Computed values

crystal, symmetry, functional, result
Ca4AuTe3, "Pm-3m, cubic", r2SCAN, "spin polarisation of the current, negative for the minority spin 89 %; lowest plasma frequency of any direction 1.76 eV; highest plasma frequency of any direction 1.76 eV; resistivity times mean free path 53.1 10⁻¹⁶ Ω m²; resistivity times mean free path, along the best axis 53.1 10⁻¹⁶ Ω m²; resistivity times mean free path, along the worst axis 53.1 10⁻¹⁶ Ω m²"
CaInSe2, "Fd-3m, cubic", r2SCAN+rVV10, "spin polarisation of the current, negative for the minority spin -38 %; root-mean-square Fermi velocity 2.85 10⁵ m/s; lowest plasma frequency of any direction 2.01 eV; resistivity times mean free path 38.6 10⁻¹⁶ Ω m²; resistivity times mean free path, along the best axis 38.6 10⁻¹⁶ Ω m²; resistivity times mean free path, along the worst axis 38.6 10⁻¹⁶ Ω m²"
Hf11ZrNi12, "Imm2, orthorhombic", r2SCAN, "spin polarisation of the current, negative for the minority spin 0.00 %; lowest plasma frequency of any direction 3.12 eV; highest plasma frequency of any direction 4.09 eV; resistivity times mean free path 16.0 10⁻¹⁶ Ω m²; resistivity times mean free path, along the best axis 12.5 10⁻¹⁶ Ω m²; resistivity times mean free path, along the worst axis 20.7 10⁻¹⁶ Ω m²"